Computed values

LaCr2Al20 (Fd-3m) by r2SCAN -> incompressibility 90 GPa
Bi3Se4Br (C2/m) by r²SCAN+rVV10 -> incompressibility 35 GPa
ordered PtAs0.5P1.5 (P21) by PET-OMAD-S (machine-learned potential) -> incompressibility 165 GPa
FePtSb4 (P2/m) by r2SCAN -> incompressibility 92 GPa
trisilver phosphate (Ag3PO4) (C2/c) by r2SCAN -> incompressibility 84 GPa
MgCdHfO4 (P4122) by r²SCAN+rVV10 -> incompressibility 147 GPa
TaNb3Co4Si4 (P-43m) by LDA -> incompressibility 222 GPa
terbium gallium borate (TbGa3(BO3)4) (R32) by r2SCAN -> incompressibility 197 GPa
La16Ni8O33 (I-4) by r2SCAN -> incompressibility 131 GPa
SrCaSeS (R3m) by r²SCAN+rVV10 -> incompressibility 54 GPa
Ti5PdPt4 (P4/mmm) by r2SCAN -> incompressibility 200 GPa
In2Ti9N8 (P-3m1) by PBEsol -> incompressibility 216 GPa
LaCuBN (P4/nmm) by r2SCAN -> incompressibility 137 GPa
Li4Co3Ti3Nb2O16 (Cm) by r²SCAN+U -> incompressibility 130 GPa
MgAl2 (Fd-3m) by r2SCAN -> incompressibility 69 GPa
Ti10O19 (C2/m) by r2SCAN -> incompressibility 185 GPa